{"formula": "RhLa2Se", "sg": "R-3m, no. 166", "xc": "r2SCAN+rVV10", "5d-projected local density of states at the Fermi level per eV per lanthanum atom": 0.82, "4f-projected local density of states at the Fermi level per eV per lanthanum atom": 0.082, "4d-projected local density of states at the Fermi level per eV per rhodium atom": 0.084, "4p-projected local density of states at the Fermi level per eV per selenium atom": 0.15}
{"formula": "amorphous Si79Al21 oxynitride with 21% N", "xc": "r2SCAN+rVV10", "remark": "a learned potential made the glass", "minimum thermal conductivity κ_min at room temperature from the Cahill model [W/m·K]": 1.3, "high-T Cahill-Watson-Pohl minimum thermal conductivity [W/m·K]": 1.6, "longitudinal sound velocity [km/s]": 7.28, "transverse sound speed cT [km/s]": 4.29}